Calculated properties

According to r²SCAN, KSr(BH4)3 (Pna21) has a C44 of 6.9 GPa, a C55 of 10.3 GPa and a C66 of 6.5 GPa.
At the r²SCAN level, trigonal Pt2Ga2Al (P-3m1) shows a C11 of 232 GPa, a C12 of 113 GPa, a C13 of 119 GPa, a C33 of 302 GPa, a C44 of 53.8 GPa and a C14 of -5.5 GPa.